First-principles data

Cd2In3MnS8 (R-3m) by MS2 -> volume of the unit cell (hexagonal axes, 42 atoms) 935.9 Å³